DFT results

| Crystal | Symmetry | Functional | Result |
|---|---|---|---|
| MnCr3Te8 | R-3m | r²SCAN + SOC | orbital moment μL of Mn with magnetisation parallel to [1 1̄ 0] 0.059 Bohr magnetons |
| monoclinic LiCrGe₂O₆ | C2/c, no. 15 | r²SCAN + SOC | orbital moment μL of Cr for b-axis magnetisation -0.028 Bohr magnetons |
| monoclinic V₂RuPt | C2/m, no. 12 | r²SCAN + SOC | orbital moment μL of V for b-axis magnetisation 0.002 Bohr magnetons; orbital moment μL of Ru for b-axis magnetisation 0.004 Bohr magnetons; orbital moment μL of Pt for b-axis magnetisation 0.003 Bohr magnetons |
| tetragonal Mo₄Cr | I4/m, no. 87 | r²SCAN + SOC | orbital magnetic moment of molybdenum with spins along c -0.005 Bohr magnetons; orbital moment μL of Mo for spins parallel to the a axis -0.005 Bohr magnetons |
| orthorhombic KFe₂S₃ | Cmcm, no. 63 | r²SCAN + SOC | mL(Fe) with the spin axis along [0.02 1 0] 0.032 Bohr magnetons; orbital magnetic moment of iron with spins along c 0.038 Bohr magnetons |
| monoclinic Na₂FeRhO₄ | P2/m, no. 10 | r²SCAN + SOC | mL(Rh) with the spin axis along [1 0 −0.16] -0.003 Bohr magnetons; orbital moment μL of Rh for b-axis magnetisation -0.001 Bohr magnetons |
| TlMnF4 | C2/c | r²SCAN + SOC | mL(Mn) with the spin axis along [−0.10 0 1] -0.014 Bohr magnetons |
| brannerite-type MnV2O6 | C2/m | r²SCAN + SOC | orbital moment μL of V for b-axis magnetisation -0.002 Bohr magnetons |
| tetragonal Fe₂CoCuN | P4/mmm, no. 123 | r²SCAN + SOC | orbital magnetic moment of iron with spins along c 0.069 Bohr magnetons; orbital magnetic moment of cobalt with spins along c 0.085 Bohr magnetons; orbital magnetic moment of nitrogen with spins along c 0.003 Bohr magnetons; orbital moment μL of Co for spins parallel to the a axis 0.067 Bohr magnetons |
| MgCo4As2 | P42/mnm | r²SCAN + SOC | orbital magnetic moment of cobalt with spins along c 0.067 Bohr magnetons; orbital moment μL of Co for spins parallel to the a axis 0.056 Bohr magnetons |
| tetragonal Ti₂CrAg | P4/mmm, no. 123 | r²SCAN + SOC | orbital magnetic moment of titanium with spins along c -0.005 Bohr magnetons; orbital moment μL of Ti for spins parallel to the a axis -0.005 Bohr magnetons |
| orthorhombic CuMnGeS₄ | Imma, no. 74 | r²SCAN + SOC | orbital magnetic moment of copper with spins along c 0.009 Bohr magnetons; orbital moment μL of Cu for spins parallel to the a axis 0.007 Bohr magnetons |
| orthorhombic Hf₂TiIn₃ | Cmmm, no. 65 | r²SCAN + SOC | orbital moment μL of Ti for b-axis magnetisation -0.050 Bohr magnetons |
| orthorhombic HfTaCo₂ | Cmcm, no. 63 | r²SCAN + SOC | orbital moment μL of Hf for spins parallel to the a axis -0.006 Bohr magnetons; orbital moment μL of Co for spins parallel to the a axis 0.078 Bohr magnetons; orbital magnetic moment of cobalt with spins along c 0.080 Bohr magnetons |
| orthorhombic Fe₂NiB | Pnma, no. 62 | r²SCAN + SOC | orbital magnetic moment of nickel with spins along c 0.032 Bohr magnetons; orbital moment μL of Ni for spins parallel to the a axis 0.026 Bohr magnetons |
| monoclinic InTiI₄ | C2/m, no. 12 | r²SCAN + SOC | mL(Ti) with the spin axis along [0.47 0 1] 0.032 Bohr magnetons; orbital moment μL of Ti for b-axis magnetisation -0.053 Bohr magnetons |
| Co2Pd6Cu | P-6m2 | r²SCAN + SOC | orbital magnetic moment of cobalt with spins along c 0.103 Bohr magnetons; orbital moment μL of Co for spins parallel to the a axis 0.069 Bohr magnetons |
| tetragonal V₃RhAu | I4mm, no. 107 | r²SCAN + SOC | orbital magnetic moment of rhodium with spins along c 0.000 Bohr magnetons; orbital moment μL of Rh with magnetisation parallel to [1 1̄ 0] -0.003 Bohr magnetons |
| tetragonal Zr₃CoRu₂ | P4/mmm, no. 123 | r²SCAN + SOC | orbital magnetic moment of cobalt with spins along c 0.053 Bohr magnetons; orbital magnetic moment of ruthenium with spins along c -0.001 Bohr magnetons; orbital moment μL of Co for spins parallel to the a axis 0.052 Bohr magnetons; orbital moment μL of Ru for spins parallel to the a axis 0.003 Bohr magnetons |
| MnPd2Pt9 | P4/mmm | r²SCAN + SOC | orbital magnetic moment of palladium with spins along c -0.007 Bohr magnetons; orbital moment μL of Pd for spins parallel to the a axis -0.001 Bohr magnetons |
| ScCoIn2 | Cmcm | r²SCAN + SOC | orbital moment μL of Co for spins parallel to the a axis 0.061 Bohr magnetons |
| Fr3PtO4 | I4/mmm | r²SCAN + SOC | orbital moment μL of Pt for spins parallel to the a axis 0.154 Bohr magnetons; orbital moment μL of O for spins parallel to the a axis 0.003 Bohr magnetons |
| orthorhombic Sr₃V₂H₂O₅ | Immm, no. 71 | r²SCAN + SOC | orbital magnetic moment of vanadium with spins along c -0.032 Bohr magnetons; orbital moment μL of V for b-axis magnetisation -0.032 Bohr magnetons |
| Co4Ir5 | I4/mmm | r²SCAN + SOC | orbital moment μL of Co with magnetisation parallel to [110] 0.061 Bohr magnetons |
| VMnIrZn | F-43m | r²SCAN + SOC | orbital moment μL of Mn for spins parallel to the a axis 0.030 Bohr magnetons; orbital moment μL of Ir for spins parallel to the a axis 0.064 Bohr magnetons |
| Ti2V2Zn | I4/mmm | r²SCAN + SOC | orbital magnetic moment of titanium with spins along c -0.006 Bohr magnetons; orbital magnetic moment of vanadium with spins along c -0.013 Bohr magnetons; orbital moment μL of Ti with magnetisation parallel to [110] -0.006 Bohr magnetons; orbital moment μL of V with magnetisation parallel to [110] -0.014 Bohr magnetons |
| cubic Rh₂NiGa | Fm3̄m, no. 225 | r²SCAN + SOC | orbital moment μL of Rh for spins parallel to the a axis 0.024 Bohr magnetons; orbital moment μL of Ni for spins parallel to the a axis 0.072 Bohr magnetons |
| tetragonal WCrPt₆ | P4/mmm, no. 123 | r²SCAN + SOC | orbital magnetic moment of tungsten with spins along c -0.041 Bohr magnetons; orbital magnetic moment of chromium with spins along c 0.057 Bohr magnetons; orbital moment μL of W for spins parallel to the a axis -0.039 Bohr magnetons |
| tetragonal TaFe₂Al₅ | I4/mmm, no. 139 | r²SCAN + SOC | orbital moment μL of Ta with magnetisation parallel to [1 1̄ 0] -0.014 Bohr magnetons |
| tetragonal HfNiPd₆ | P4/mmm, no. 123 | r²SCAN + SOC | orbital magnetic moment of nickel with spins along c 0.081 Bohr magnetons; orbital moment μL of Ni for spins parallel to the a axis 0.092 Bohr magnetons |
| tetragonal CoRh₅ | P4/mmm, no. 123 | r²SCAN + SOC | orbital magnetic moment of cobalt with spins along c 0.089 Bohr magnetons; orbital moment μL of Co for spins parallel to the a axis 0.080 Bohr magnetons |
| V6Zn | R-3 | r²SCAN + SOC | orbital magnetic moment of vanadium with spins along c -0.010 Bohr magnetons; orbital moment μL of V for spins parallel to the a axis -0.010 Bohr magnetons |